{"formula": "KTlHgS2", "sg": "P2/c", "xc": "r²SCAN+rVV10 shifted to the HSE06 gap", "refractive index at 29° from [001] at a wavelength of 589 nm": 2.52, "refractive index at 589 nm for light polarized at 29° to a": 2.63, "refractive index at 589 nm for light polarized along b": 2.72}
{"formula": "AgSbSCl2", "sg": "Cmcm", "xc": "r²SCAN+rVV10 shifted to the HSE06 gap", "refractive index at 589 nm for light polarized along a": 2.82, "refractive index at 589 nm for light polarized along b": 2.71, "n (E ∥ c, λ = 589 nm)": 2.75}
{"formula": "Tl3Er3ZrSe8", "sg": "R-3m", "xc": "r²SCAN+rVV10 shifted to the HSE06 gap", "no(589 nm)": 3.13, "n (E ∥ c, λ = 589 nm)": 3.19}
{"formula": "C12H9Br2IN2Zn", "sg": "P-1", "xc": "r²SCAN+rVV10 shifted to the HSE06 gap", "refractive index at 589 nm for light polarized at 17° to a": 1.73, "refractive index for 589 nm light polarised at an angle of 31° to the b-axis": 2.00, "refractive index at 39° from [001] at a wavelength of 589 nm": 2.65}
{"formula": "BaCaCoN2", "sg": "C2/m", "xc": "r²SCAN shifted to the HSE06 gap", "refractive index at 589 nm for light polarized along b": 2.99, "refractive index at 13° from [001] at a wavelength of 589 nm": 3.35, "refractive index at 589 nm for light polarized at 53° to a": 3.93}
{"formula": "CuMg30NiO32", "sg": "P4/mmm", "xc": "r²SCAN+U shifted to the HSE06 gap", "no(589 nm)": 1.67, "n (E ∥ c, λ = 589 nm)": 1.68}
{"formula": "KCd3Cl7·4H2O", "sg": "P2_1/m", "xc": "r²SCAN+rVV10 shifted to the HSE06 gap", "refractive index at 22° from [001] at a wavelength of 589 nm": 1.71, "refractive index at 589 nm for light polarized at 21° to a": 1.75, "refractive index at 589 nm for light polarized along b": 1.76}
{"formula": "KCd2AlF8", "sg": "P2/m", "xc": "r²SCAN shifted to the HSE06 gap", "refractive index at 26° from [001] at a wavelength of 589 nm": 1.46, "refractive index at 589 nm for light polarized at 27° to a": 1.46, "refractive index at 589 nm for light polarized along b": 1.48}
{"formula": "Li7Ca2CuN4", "sg": "Imm2", "xc": "r²SCAN shifted to the HSE06 gap", "refractive index at 589 nm for light polarized along a": 2.77, "refractive index at 589 nm for light polarized along b": 2.47, "n (E ∥ c, λ = 589 nm)": 2.48}
{"formula": "Cs2TeI2Cl4", "sg": "I4/mmm", "xc": "r²SCAN+rVV10 shifted to the HSE06 gap", "no(589 nm)": 2.22, "n (E ∥ c, λ = 589 nm)": 3.21}
{"formula": "K3PuCl6", "sg": "R-3", "xc": "r²SCAN+rVV10 shifted to the HSE06 gap", "no(589 nm)": 1.55, "n (E ∥ c, λ = 589 nm)": 1.54}
{"formula": "C18H12N2NiO4", "sg": "C2/m", "xc": "r²SCAN+rVV10 shifted to the HSE06 gap", "refractive index at 589 nm for light polarized at 12° to a": 1.62, "refractive index at 589 nm for light polarized along b": 1.83, "refractive index at 13° from [001] at a wavelength of 589 nm": 1.93}
{"formula": "YTh3O8", "sg": "C2/m", "xc": "r²SCAN shifted to the HSE06 gap", "refractive index at 589 nm for light polarized along b": 2.22, "refractive index at 22° from [001] at a wavelength of 589 nm": 2.35, "refractive index at 589 nm for light polarized at 34° to a": 3.92}
{"formula": "Cs3Zr2P5S18", "sg": "Cc", "xc": "r²SCAN+rVV10 shifted to the HSE06 gap", "RI (589 nm, ⊥ bc plane)": 2.25, "refractive index at 589 nm for light polarized along b": 2.26, "n (E ∥ c, λ = 589 nm)": 2.40}
{"formula": "W7MoSe16", "sg": "P-6m2", "xc": "r²SCAN+rVV10 shifted to the HSE06 gap", "no(589 nm)": 4.74, "n (E ∥ c, λ = 589 nm)": 3.25}
{"formula": "MgV3O4F4", "sg": "Pm", "xc": "r²SCAN+U shifted to the HSE06 gap", "refractive index at 589 nm for light polarized at 32° to a": 1.95, "refractive index at 589 nm for light polarized along b": 2.02, "refractive index at 33° from [001] at a wavelength of 589 nm": 2.65}
{"formula": "YSiS3", "sg": "P2_1/c", "xc": "r²SCAN shifted to the HSE06 gap", "refractive index at 589 nm for light polarized at 53° to a": 2.60, "refractive index at 20° from [001] at a wavelength of 589 nm": 2.62, "refractive index at 589 nm for light polarized along b": 2.62}
{"formula": "K2NdPmS4", "sg": "P2/m", "xc": "r²SCAN+rVV10 shifted to the HSE06 gap", "n(589 nm, E ⊥ ab)": 2.18, "refractive index at 589 nm for light polarized along b": 2.34, "refractive index at 589 nm for light polarized along a": 2.34}
{"formula": "C28H32CdO9", "sg": "C2", "xc": "r²SCAN+rVV10 shifted to the HSE06 gap", "n(589 nm, E ⊥ ab)": 1.65, "refractive index at 589 nm for light polarized along b": 1.79, "refractive index at 589 nm for light polarized along a": 2.03}
{"formula": "CaVBr4", "sg": "C2/m", "xc": "r²SCAN+U+rVV10 shifted to the HSE06 gap", "RI (589 nm, ⊥ bc plane)": 1.85, "n (E ∥ c, λ = 589 nm)": 1.90, "refractive index at 589 nm for light polarized along b": 1.90}
{"formula": "Mn3O2F4", "sg": "P4_2/mnm", "xc": "r²SCAN+U shifted to the HSE06 gap", "no(589 nm)": 1.87, "n (E ∥ c, λ = 589 nm)": 2.04}
{"formula": "SrPbSiO4", "sg": "P212121", "xc": "r²SCAN shifted to the HSE06 gap + SOC", "refractive index at 589 nm for light polarized along a": 2.01, "refractive index at 589 nm for light polarized along b": 1.99, "n (E ∥ c, λ = 589 nm)": 2.04}
{"formula": "C13H10Br2N2O", "sg": "P2_12_12", "xc": "r²SCAN+rVV10 shifted to the HSE06 gap", "refractive index at 589 nm for light polarized along a": 1.76, "refractive index at 589 nm for light polarized along b": 2.07, "n (E ∥ c, λ = 589 nm)": 1.78}
{"formula": "RbKFe2Br8", "sg": "P-1", "xc": "r²SCAN+U+rVV10 shifted to the HSE06 gap", "refractive index for 589 nm light polarised at an angle of 28° to the b-axis": 1.89, "refractive index at 589 nm for light polarized at 48° to a": 1.92, "refractive index at 22° from [001] at a wavelength of 589 nm": 1.93}